Computed values

| Formula | Symmetry | Method | Unit cell volume (Z = 4) [Å³] |
|---|---|---|---|
| YCoAl4 | Cmcm | r²SCAN | 408.0 |